{"compound": "Y4PdAg2Al intermetallic", "space_group": "#166", "method": "r2SCAN meta-GGA", "field gradient Vzz (Pd) [×10²¹ V/m²]": 0.94, "field gradient's asymmetry (Pd)": 0.00, "quadrupole coupling size (Pd) [MHz]": 15.0, "highest NQR line (Pd) [MHz]": 4.50, "field gradient Vzz (Ag) [×10²¹ V/m²]": 0.05, "field gradient's asymmetry (Ag)": 0.00}
{"compound": "YCo6P4 (yttrium cobalt phosphide)", "space_group": "#187", "method": "r2SCAN meta-GGA", "field gradient Vzz (Y) [×10²¹ V/m²]": -4.36, "field gradient's asymmetry (Y)": 0.05}